Calculated properties

WC predicts that Fe3Pt (space group No. 123) (remark: doubtful: it includes the strain energy of another functional's geometry) has an energy relative to the P2/m structure of -24.06 meV/atom.